First-principles data

With r²SCAN, we obtain for SrPt2GeSi (P4/nmm) a volume of the unit cell (Z = 2) of 189.6 Å³ and a volume per atom of 18.96 Å³.
With PET-OMat-S+D3(BJ) (machine-learned potential), we obtain for C8H7BrO2 (No. 2) a volume of the unit cell of 375.1 Å³ and a number of formula units Z of 2.
With r²SCAN, we obtain for TaCo2B (No. 14) a volume of the unit cell of 170.9 Å³ and a number of formula units Z of 4.
With vdW-DF-C09, we obtain for AlN (P-6m2) a volume of the unit cell (Z = 2) of 45.34 Å³.
With r2SCAN+U, we obtain for Ac2CoMnO6 (P-1) a volume of the unit cell of 123.0 Å³, a number of atoms in the cell of 10 and a volume per atom of 12.30 Å³.
Calculations on Pt2TeSe4 (No. 156) with r2SCAN+rVV10 yield a volume of the unit cell of 470.4 Å³ and a number of formula units Z of 3.
With PET-OMat-S+D3(BJ) (machine-learned potential), we obtain for CaSnS2 (No. 166) a volume of the unit cell (hexagonal axes) of 283.5 Å³, a number of formula units Z of 3 and a volume per atom of 23.63 Å³.
Calculations on cubic sodium magnesium fluoride with PET-MAD-S 1.6+D3(BJ) (machine-learned potential) yield a volume of the unit cell (5 atoms) of 57.92 Å³.
With HSE06, we obtain for HfSc2Ru4In (No. 12) a volume of the unit cell of 261.2 Å³ and a number of formula units Z of 2.
With r²SCAN, we obtain for Hf3Au5 (No. 123) a volume of the unit cell of 148.3 Å³ and a number of formula units Z of 1.
Calculations on K4MgZnO4 (No. 50) with r²SCAN yield a volume of the unit cell of 334.2 Å³, a number of formula units Z of 2 and a volume per atom of 16.71 Å³.
Calculations on Sn6O (P-31c) with r2SCAN+rVV10 yield a volume of the unit cell of 324.4 Å³ and a number of formula units Z of 2.
Calculations on stannite copper zinc silicon sulfide with r2SCANh yield a volume of the unit cell of 286.9 Å³ and a number of formula units Z of 2.
With AM05, we obtain for CdCl2-type nickel(II) chloride (remark: it relaxed far from the starting structure) a volume of the unit cell (hexagonal axes, Z = 3) of 281.0 Å³.
Calculations on La5Mg2 (No. 12) with r²SCAN yield a volume of the unit cell of 485.5 Å³ and a number of atoms in the cell of 14.
Calculations on Sr2MgO2Br2 (No. 139) with r2SCAN+rVV10 yield a volume of the unit cell of 273.4 Å³, a number of formula units Z of 2 and a volume per atom of 19.53 Å³.
With r2SCAN+rVV10, we obtain for Rb2AgGaBr6 (No. 87) a volume of the unit cell (20 atoms) of 596.4 Å³.
Calculations on SnPbAuI7 (No. 1) with SG4 yield a volume of the unit cell (10 atoms) of 374.0 Å³.
Calculations on MgCd2In2SiO8 (No. 8) with GGA-PBE yield a volume of the unit cell of 367.3 Å³, a number of atoms in the cell of 28 and a volume per atom of 13.12 Å³.
Calculations on gadolinium scandate (GdScO3) (No. 156) with SevenNet-l3i5 (machine-learned potential) yield a volume of the unit cell of 65.00 Å³ and a number of formula units Z of 1.
With rev-vdW-DF2, we obtain for zinc-blende CdS (F-43m) a volume of the unit cell of 203.2 Å³ and a number of atoms in the cell of 8.
Calculations on Mo2Ru4IrAl (No. 166) with GGA-PBEsol yield a volume of the unit cell (hexagonal axes) of 337.8 Å³ and a number of formula units Z of 3.
With LDA, we obtain for VNiSi (No. 216) a volume of the unit cell (Z = 4) of 155.5 Å³.
Calculations on HfTaC2 (P4/mmm) with GGA-PBE yield a volume of the unit cell of 47.44 Å³, a number of atoms in the cell of 4 and a volume per atom of 11.86 Å³.
Calculations on rutile magnesium fluoride (No. 136) with r²SCAN yield a volume of the unit cell (Z = 2) of 64.36 Å³.
With GGA-PBE, we obtain for magnesium germanium nitride (MgGeN2) (No. 166) a volume of the unit cell (hexagonal axes, Z = 3) of 116.5 Å³ and a volume per atom of 9.712 Å³.
With r²SCAN, we obtain for TaVW4Al2 (No. 115) a volume of the unit cell (8 atoms) of 123.0 Å³ and a volume per atom of 15.37 Å³.
With r²SCAN, we obtain for HfTaB4 (R3m) a volume of the unit cell (hexagonal axes) of 523.8 Å³ and a number of atoms in the cell of 54.
With SevenNet-l3i5 (machine-learned potential), we obtain for MoOSe (No. 198) a volume of the unit cell of 193.4 Å³, a number of formula units Z of 4 and a volume per atom of 16.12 Å³.
With HSE06, we obtain for Mo3N2 (R-3m) a volume of the unit cell (hexagonal axes, Z = 3) of 164.6 Å³ and a volume per atom of 10.97 Å³.
With r²SCAN, we obtain for Ti2Pt (No. 139) a volume of the unit cell of 95.16 Å³ and a number of formula units Z of 2.
With OFR2, we obtain for MnAl6Ge2 (No. 189) a volume of the unit cell (Z = 1) of 141.3 Å³.